orthorhombic CoPtGe<sub>2</sub> [Pmc2<sub>1</sub>, no. 26] was studied in r2SCAN meta-GGA, where its imaginary part of the dielectric constant due to interband transitions at 0.5 eV equals 5.9, its imaginary part of the dielectric constant due to interband transitions at 0.75 eV equals 12, its imaginary part of the dielectric constant due to interband transitions at 1 eV equals 15, its imaginary part of the dielectric constant due to interband transitions at 1.25 eV equals 20, its imaginary part of the dielectric constant due to interband transitions at 1.5 eV equals 22 and its imaginary part of the dielectric constant due to interband transitions at 2 eV equals 26.
BaAg2Au [R3m] was studied in r2SCAN meta-GGA, where its imaginary part of the dielectric constant due to interband transitions at 0.5 eV equals 24, its imaginary part of the dielectric constant due to interband transitions at 0.75 eV equals 40, its imaginary part of the dielectric constant due to interband transitions at 1 eV equals 36, its imaginary part of the dielectric constant due to interband transitions at 1.25 eV equals 26, its imaginary part of the dielectric constant due to interband transitions at 1.5 eV equals 19 and its imaginary part of the dielectric constant due to interband transitions at 2 eV equals 8.8.